CsTlF2 in C2/m was studied in r²SCAN, where its VB1–VB2 splitting equals 0.24 eV.
Within r2SCAN+rVV10, 3R-tungsten(IV) selenide is found to have a VB1–VB2 splitting of 1.59 eV.